Computed values

According to r2SCAN, barium tantalum oxynitride (#123) has a B of 204 GPa.